Within PBE+D3, MgZnTe2 (P-4m2, no. 115) (+1% biaxial strain in the (001) plane) is found to have a volume of 31.5 Å³/atom.